DFT results

According to DFT-r2SCAN, K2Al2Sb2O9 (space group P-3c1) has a conventional cell volume (30 atoms) of 395.4 Å³.
At the r²SCAN+rVV10 level, Rb2CrS2 (space group Immm) shows a unit cell volume of 268.5 Å³, a number of atoms in the cell of 10 and a volume per atom of 26.85 Å³.
According to rev-vdW-DF2, As2AlB3N6 (space group P3m1) has a cell volume V of 129.6 Å³ and a number of formula units Z of 1.
According to DFT-PBE, Si2CO6 (space group C222) has a cell volume of 214.5 Å³ and a number of atoms in the cell of 18.
At the DFT-HSE06 level, CaDyIr2Al (space group C2) shows a unit-cell volume (Z = 2) of 201.2 Å³.
At the DFT-PBEsol level, Ba2ZnO2Br2 (space group C2/m) shows a conventional cell volume (14 atoms) of 336.9 Å³.
According to DFT-r2SCAN, Zr2Ni5Ir (space group Pbam) has a unit cell volume (16 atoms) of 213.3 Å³.
At the rVV10 level, K3Ga3S3Te2Se (space group P31m) shows a unit cell volume (12 atoms) of 355.1 Å³.
At the PW91 level, yttrium dicarbide (YC2) (space group P6/mmm) shows a volume of the unit cell of 32.98 Å³ and a number of formula units Z of 1.
According to DFT-r2SCAN, BaPtZn3 (space group Cmc2_1) has a unit cell volume (20 atoms) of 437.4 Å³.
At the DFT-PBEsol level, RbAlIn2I6 (space group R3) shows a cell volume V (hexagonal axes) of 1277 Å³ and a number of formula units Z of 3.
According to rev-vdW-DF2, Sr3Ir (space group Pnma) has a cell volume V (16 atoms) of 548.0 Å³.
According to MACE-MPA-0 (machine-learned potential), Ti5Rh4Al (space group P4/mmm) has a conventional cell volume (10 atoms) of 151.3 Å³.
At the revTPSS level, Ta4AlC3 (space group P63/mmc) shows a cell volume of 202.4 Å³ and a number of formula units Z of 2.
At the DFT-PBEsol level, dinickel nitride (Ni2N) (space group Pnnm) shows a cell volume of 55.66 Å³ and a number of formula units Z of 2.
At the rev-vdW-DF2 level, CuCN (space group P6mm) shows a volume of the conventional unit cell (3 atoms) of 47.16 Å³.
At the DFT-PBEsol level, yttrium arsenate (YAsO4) (space group P6_222) shows a unit cell volume (18 atoms) of 412.0 Å³ and a volume per atom of 22.89 Å³.
At the DFT-r2SCAN level, MoAu3Ni (space group C2/c) shows a volume of the conventional unit cell of 314.9 Å³ and a number of formula units Z of 4.
At the DFT-r2SCAN level, AgCuO2 (space group Pmmm) shows a unit-cell volume of 51.04 Å³ and a number of formula units Z of 1.
According to HSE03, Sc5Co4Pb (space group P4/mmm) (remark: doubtful: it relaxed to a cell whose proportions differ from the given one's by over 8%) has a unit cell volume of 181.1 Å³, a number of atoms in the cell of 10 and a volume per atom of 18.11 Å³.
At the DFT-r2SCAN level, fcc praseodymium shows a volume of the conventional unit cell of 146.6 Å³ and a number of atoms in the cell of 4.
According to PET-OMat-S (machine-learned potential), CuRh2Al (space group Fm-3m) has a volume of the unit cell of 212.5 Å³, a number of formula units Z of 4 and a volume per atom of 13.28 Å³.
At the DFT (LDA) level, CH2N4 (space group P1) shows a unit cell volume of 66.68 Å³, a number of atoms in the cell of 7 and a volume per atom of 9.526 Å³.
At the PET-OMAD-S (machine-learned potential) level, Rb2TlSbCl6 (space group Fm-3m) shows a volume of the conventional unit cell of 1388 Å³ and a number of formula units Z of 4.